ZrMn₂ (Fd3̄m) / GGA-PBEsol / cell volume V (Z = 8) 332.3 Å³ / volume per atom 13.85 Å³
InIrO (P4̄m2) / r²SCAN / cell volume V 163.3 Å³ / number of atoms in the cell 12
La₃Ti₂N₅I₂ (Cmmm) / r2SCANh / cell volume V (Z = 2) 492.2 Å³
Sc₄CuAg₃O₈ (Imm2) / SevenNet-0 (machine-learned potential) / cell volume V 445.9 Å³ / number of atoms in the cell 32
SnSH₂ (Cm) / rev-vdW-DF2 / cell volume V 182.3 Å³ / number of atoms in the cell 8
Na₄AgTeO₆ (C2/c) / r²SCAN / cell volume V (Z = 4) 593.8 Å³
Sr₉O₇ (R3̄m) / GGA-PBEsol / cell volume V (hexagonal axes) 969.6 Å³ / number of formula units Z 3
ZnTe (F-43m) / GGA-PBEsol / cell volume V (8 atoms) 223.5 Å³
Sn₂S₃Te (Pm) / BEEF-vdW / cell volume V (6 atoms) 169.0 Å³
SrPd₂AuZn₂ (Imma) / r²SCAN / cell volume V (Z = 4) 449.8 Å³
Co₂Pt (C2/m) / r²SCAN / cell volume V 151.2 Å³ / number of formula units Z 4
RaCrN₃ (P2₁/m) / r²SCAN / cell volume V 157.8 Å³ / number of atoms in the cell 10
WNb2 (P-3m1) / GGA-PBE / cell volume V 51.85 Å³ / number of formula units Z 1
Sr (Im-3m) / PET-MAD-S 1.6 (machine-learned potential) / cell volume V (2 atoms) 111.5 Å³
6H-ZnS / Stillinger-Weber (force field) / cell volume V 237.0 Å³ / number of formula units Z 6 / volume per atom 19.75 Å³
HgGe2SnTe5 (P3m1) / rev-vdW-DF2 / cell volume V (Z = 1) 258.1 Å³
Pt₄Ni₄Ge₃Sn₅ (Pm) / GGA-PBEsol / cell volume V 274.5 Å³ / number of formula units Z 1
Cd₃MnO₄ (Pm3̄m) / r2SCAN+U / cell volume V (Z = 1) 100.9 Å³
FrAgH₂ (Fd3̄m) / r²SCAN / cell volume V (Z = 8) 654.4 Å³
Cu₃HgC (Pm3̄m) / MACE-MPA-0 (machine-learned potential) / cell volume V 64.05 Å³ / number of formula units Z 1
AlCoNiAg (Pmmm) / MACE-MPA-0 (machine-learned potential) / cell volume V 52.65 Å³ / number of atoms in the cell 4
B1 CdTe / r2SCAN+rVV10 / cell volume V 220.9 Å³ / number of formula units Z 4
CuZr (Cmcm) / GGA-PBEsol / cell volume V (8 atoms) 135.5 Å³
SnSO₄ (Pnma) / r2SCAN+rVV10 / cell volume V (Z = 4) 329.8 Å³